DFT results

Compound; Space group; System; Method; Remark; Polaron binding energy [eV]
C17H10AgF5N4O2; P-1, triclinic; small electron polaron; r²SCAN+rVV10; no self-trapped carrier was found; 0.00